r2SCAN+U run on Mn2TiMoO6 (#1) finished: volume of the unit cell = 113.1 Å³, number of atoms in the cell = 10
r²SCAN run on Zr3Cu3Sn3H2 (#189) finished: volume of the unit cell = 170.6 Å³, number of atoms in the cell = 11, volume per atom = 15.51 Å³
r²SCAN run on CsAlCr2O8 (#12) finished: volume of the unit cell = 392.9 Å³, number of atoms in the cell = 24, volume per atom = 16.37 Å³
PET-MAD-S 1.6 (machine-learned potential) run on TaNb2ZrN4 (#160) finished: volume of the unit cell (hexagonal axes, Z = 3) = 267.9 Å³
rev-vdW-DF2 run on Ga8Se3S5 (#8) finished: volume of the unit cell = 736.9 Å³, number of formula units Z = 2
GGA-PBEsol run on Ba2IrAgN (#123) finished: volume of the unit cell = 122.1 Å³, number of formula units Z = 1, volume per atom = 24.41 Å³
CHGNet 0.3.0 (machine-learned potential) run on body-centered cubic Au finished: volume of the unit cell = 36.37 Å³, number of atoms in the cell = 2, volume per atom = 18.18 Å³
r²SCAN run on ScOF (#29) finished: volume of the unit cell = 134.4 Å³, number of atoms in the cell = 12
r²SCAN run on Mn3Fe6Ga3Ge2 (Pmmm) finished: volume of the unit cell = 362.6 Å³, number of formula units Z = 2
r²SCAN run on Y2NiPd (#26) finished: volume of the unit cell (8 atoms) = 169.6 Å³
GGA-PBEsol run on GaInN2 (#160) finished: volume of the unit cell (hexagonal axes, 12 atoms) = 160.9 Å³, volume per atom = 13.41 Å³
r2SCAN+rVV10 run on CsNaLiSb (#164) finished: volume of the unit cell = 268.4 Å³, number of atoms in the cell = 8
r²SCAN run on Y4Ge (#141) finished: volume of the unit cell = 619.2 Å³, number of atoms in the cell = 20
HISS run on ScRhFeCd (#216) finished: volume of the unit cell = 267.2 Å³, number of atoms in the cell = 16
r2SCAN+rVV10 run on kutnohorite CaMnC2O6 finished: volume of the unit cell (hexagonal axes, 30 atoms) = 331.1 Å³, volume per atom = 11.04 Å³
r2SCAN+U run on KCa6O6(O2) (#14) finished: volume of the unit cell = 843.0 Å³, number of formula units Z = 4
rVV10 run on ZrPt2S2Se4 (#8) finished: volume of the unit cell = 404.7 Å³, number of atoms in the cell = 18
optB88-vdW run on Ni2Si (I4/mmm) finished: volume of the unit cell (Z = 2) = 75.22 Å³
r2SCAN+rVV10 run on C8H7I2NS2 (#33) finished: volume of the unit cell (Z = 4) = 1162 Å³
r²SCAN run on CdSr2O3 (#12) finished: volume of the unit cell (24 atoms) = 375.3 Å³
GGA-PBE run on KNa2Nb3O9 (#156) finished: volume of the unit cell (Z = 1) = 194.2 Å³
OFR2 run on BaTaP2 (R-3m) finished: volume of the unit cell (hexagonal axes, Z = 3) = 262.9 Å³
rev-vdW-DF2 run on 2H-NbSe2 (remark: doubtful: a label or description may not fit the structure that was computed) finished: volume of the unit cell (6 atoms) = 132.3 Å³
vdW-DF3-opt2 run on RbNaAg2Te2 (#164) finished: volume of the unit cell = 174.6 Å³, number of atoms in the cell = 6
MACE-MPA-0+D3(BJ) (machine-learned potential) run on TlRbAu2O4 (#38) (remark: doubtful: it relaxed to a cell whose proportions differ from the given one's by over 8%) finished: volume of the unit cell = 320.7 Å³, number of atoms in the cell = 16
HSE run on Pb4CdS5 (R-3m) finished: volume of the unit cell (hexagonal axes) = 755.0 Å³, number of formula units Z = 3
GGA-PBE run on NiCu2 (#225) finished: volume of the unit cell (Z = 4) = 164.8 Å³
SevenNet-l3i5+D3(BJ) (machine-learned potential) run on Cd3Bi2S2Cl8 (#12) finished: volume of the unit cell = 786.9 Å³, number of formula units Z = 2, volume per atom = 26.23 Å³
SevenNet-0+D3(BJ) (machine-learned potential) run on 1T-SnSe2 (#164) finished: volume of the unit cell = 74.67 Å³, number of formula units Z = 1
r²SCAN run on CuMnFeTe3 (#44) finished: volume of the unit cell (Z = 2) = 334.9 Å³
HSE run on Li4OBr2 (#69) finished: volume of the unit cell (28 atoms) = 420.1 Å³, volume per atom = 15.00 Å³
SOGGA11 run on ZnPt2Si2 (#12) finished: volume of the unit cell (10 atoms) = 162.8 Å³, volume per atom = 16.28 Å³